CuNCO in Cmcm by r²SCAN+D3(BJ) -> volume 12.3 Å³/atom
F6FeLiSr in P2_1/c by r²SCAN+U -> energy above hull 0.0 meV/atom, density 3.73 g/cm³
AgCuZnZr in F-43m by r²SCAN -> states at the Fermi level 0.37 per eV per atom
MoRu3 in P63/mmc by r²SCAN -> states at the Fermi level 0.98 per eV per atom
Ba3Mg2 in R-3 by r²SCAN -> largest atomic moment 0.13 μB, magnetisation 0.01 T, size of the spin polarisation at Fermi level 17 %
Pd3PtS4 in P4_2/m by HSE06 + SOC -> undoped conductivity over relaxation time (a, 600 K) 0.0038 ×10¹⁸ per Ω m s, undoped conductivity over relaxation time (a, 900 K) 0.078 ×10¹⁸ per Ω m s, undoped conductivity over relaxation time (c, 600 K) 0.0070 ×10¹⁸ per Ω m s, undoped conductivity over relaxation time (c, 900 K) 0.15 ×10¹⁸ per Ω m s
Hf2NbSi in P4/mmm by PBEsol -> volume 18.0 Å³/atom
F6HfHg3Te2 in P-3m1 by r²SCAN+rVV10 -> field gradient's asymmetry (Hf) 0.00, field gradient Vzz (Te) -19.6 ×10²¹ V/m², field gradient's asymmetry (Te) 0.00